Calculated properties

## VHTeSe (space group R3m, no. 160)
r2SCAN+rVV10 results
me* (∥ ab): 0.77 m_e
electron effective mass along c: 1.0 m_e